Compound, Symmetry, Method, Result
Ni2Be2As, P-3m1, DFT (PBE), unit cell volume (5 atoms) 56.95 Å³
Sc3Mg3PdAu2, P-62m, DFT (r2SCAN), unit cell volume (9 atoms) 177.9 Å³; volume per atom 19.77 Å³
BiCu3Ba2O6, P4/mmm, DFT (PBEsol), volume of the conventional unit cell 178.2 Å³; number of atoms in the cell 12; volume per atom 14.85 Å³
Al8Cu3Ni, C2, SevenNet-0 (machine-learned potential), unit cell volume 352.4 Å³; number of formula units Z 2; volume per atom 14.68 Å³
Ni2SiAs, Pmn21, DFT-LDA, cell volume V 99.51 Å³; number of formula units Z 2
La2TeS, R3m, DFT (r2SCAN), unit cell volume (hexagonal axes) 358.9 Å³; number of formula units Z 3; volume per atom 29.91 Å³
WReS3Se, P3m1, PBE+D3(BJ), volume of the conventional unit cell (6 atoms) 107.9 Å³
Ni3Cs2Te4, Fmmm, DFT (PBEsol), cell volume (36 atoms) 1087 Å³; volume per atom 30.21 Å³
Ti2SiGe, C2/m, PET-MAD-S 1.6 (machine-learned potential), cell volume V 121.6 Å³; number of formula units Z 2
Al2Cu2Ti, I4/mmm, hybrid DFT (HSE06), cell volume V (Z = 2) 143.3 Å³
Si5C4Ge, P3m1, MACE-MPA-0 (machine-learned potential), volume of the conventional unit cell (10 atoms) 125.0 Å³
PtPdCs2, Amm2, r²SCAN+rVV10, conventional cell volume (8 atoms) 278.0 Å³; volume per atom 34.75 Å³
Al2Y, P6/mmm, TPSS, volume of the unit cell 62.18 Å³; number of atoms in the cell 3
Mo2PtSe4Te2, P3m1, r²SCAN+rVV10, unit-cell volume (9 atoms) 211.0 Å³; volume per atom 23.45 Å³
Ga4Nd3LaO12, Pm, DFT (r2SCAN), cell volume (Z = 1) 232.8 Å³; volume per atom 11.64 Å³
AlGa2InP4, P-42m, vdW-DF3-opt1, volume of the conventional unit cell 172.6 Å³; number of formula units Z 1
ScPd2Al, P63/mmc, DFT (r2SCAN), unit-cell volume (Z = 2) 135.8 Å³; volume per atom 16.98 Å³
B2Te5, I4/m, DFT (PBEsol), cell volume V (14 atoms) 355.9 Å³
CdSe, Fm-3m, MACE-MPA-0 (machine-learned potential), unit cell volume 189.3 Å³; number of atoms in the cell 8
YAg8, I4/mmm, DFT (PBEsol), conventional cell volume (Z = 2) 322.1 Å³
NiPtCuSn, F-43m, DFT (r2SCAN), cell volume (Z = 4) 231.4 Å³
AgCa2As, Fm-3m, MACE-MPA-0 (machine-learned potential), volume of the unit cell (16 atoms) 388.5 Å³
IrLaMgGe2, I-4m2, DFT (r2SCAN), cell volume (10 atoms) 196.7 Å³; volume per atom 19.67 Å³
MgCd3SSe3, P1, MACE-MPA-0 (machine-learned potential), unit cell volume 228.0 Å³; number of atoms in the cell 8
HgCaNaF6, P42nm, DFT (r2SCAN), conventional cell volume 275.9 Å³; number of atoms in the cell 18
CrB-type YSi, -, CHGNet 0.3.0 (machine-learned potential), unit cell volume 173.8 Å³; number of formula units Z 4
PbSn2Cu3, R32, DFT (r2SCAN), cell volume (hexagonal axes) 695.4 Å³; number of atoms in the cell 36; volume per atom 19.32 Å³
AlNi4Y, Cmmm, DFT (PBEsol), cell volume V 163.6 Å³; number of atoms in the cell 12
Ti7P2S2, Imm2, DFT (r2SCAN), conventional cell volume (22 atoms) 322.5 Å³
Sn2SeO3, R-3m, DFT (PBEsol), "unit-cell volume (hexagonal axes, Z = 6) 610.7 Å³"
MoPt5, Cm, MACE-MPA-0 (machine-learned potential), unit cell volume (12 atoms) 187.6 Å³
NbV2Ru3, Pmma, DFT (r2SCAN), volume of the unit cell 172.0 Å³; number of atoms in the cell 12; volume per atom 14.33 Å³